Simulation summary

| Crystal | Symmetry | Case | Theory | Remark | Result |
|---|---|---|---|---|---|
| Ag$_{2}$CdSiS$_{4}$ | I$\bar{4}$2m | - | DFT-r2SCAN | - | root-mean-square displacement of Ag along one axis at 298 K 0.189 angstrom; root-mean-square displacement of Cd along one axis at 298 K 0.140 angstrom; root-mean-square displacement of Si along one axis at 298 K 0.100 angstrom; root-mean-square displacement of S along one axis at 298 K 0.125 angstrom |
| Rb$_{3}$BiPa$_{2}$O$_{9}$ | P$\bar{3}$m1 | - | DFT-r2SCAN | - | non-SOC r2SCAN band gap 2.19 eV |
| stannite copper cadmium tin selenide | I$\bar{4}$2m | - | r2SCAN+rVV10 | - | heat of formation -0.43 eV per atom |
| Ca$_{3}$Fe$_{4}$Ge$_{4}$ | I$\bar{4}$3m | - | DFT-r2SCAN | - | Ca 3d contribution to N(E$_{F}$) in states per eV per Ca atom 0.24; Fe 3d contribution to N(E$_{F}$) in states per eV per Fe atom 1.21; Ge 4s contribution to N(E$_{F}$) in states per eV per Ge atom 0.014; Ge 4p contribution to N(E$_{F}$) in states per eV per Ge atom 0.37 |
| ZrGeTe(001) slab | P4/nmm | - | DFT-r2SCAN | - | vacuum work function 4.77 eV |
| (VO)$_{2}$F$_{4}$·3H$_{2}$O | C2/c | - | r2SCAN+U+rVV10 shifted to the HSE06 gap | - | photon energy hν at the 1 per micron onset of direct absorption 4.56 eV; computed absorption threshold measured from the band-gap energy 0.01 eV; photon energy hν at the 10 per micron onset of direct absorption 6.77 eV; direct absorption coefficient at 589 nm 0.00 per μm; ideal solar cell efficiency for a 0.5 μm thick absorber with direct absorption only 0.0 % |
| YLuV2Se8 | I-4 | - | PET-MAD-S 1.6 (machine-learned potential) | - | lowest Γ-point phonon frequency excluding acoustic modes (imaginary reported as negative) 49.24 cm-1 |
| Sc5Pt4Si | P4/mmm | - | DFT-PBEsol | doubtful | density of states within about 0.2 eV of the Fermi energy 0.550 states/eV per atom |
| CaSbAsO$_{6}$ | P312 | - | HSE06+BSE | - | E$_{b}$^exc of the direct-exciton ground state 0.872 eV; photon energy of the first optically allowed exciton resonance 4.534 eV; real part of the complex refractive index at 589 nm with excitonic effects 1.872 |
| Mn$_{2}$Fe$_{5}$Al | I4/mmm | - | DFT-HSE06 | doubtful: the cell isn't fully relaxed | computed E$_{g}$ 0.00 eV |
| SrCu2O4 | I41/a | (110) surface, ending in half a plane of Sr over O | DFT-r2SCAN | - | outward shift δz of outer Sr atoms with respect to mid-slab -0.16 angstrom |
| Ag$_{2}$BiSbSe$_{4}$ | Imma | vacant silver site (VAg), 4a site (0, 0, 0), most favorable growth conditions for the defect | r2SCAN with HSE06 band edges | - | formation energy at the VBM for charge state 0 -0.04 eV; formation energy at the VBM for charge state -1 -0.04 eV |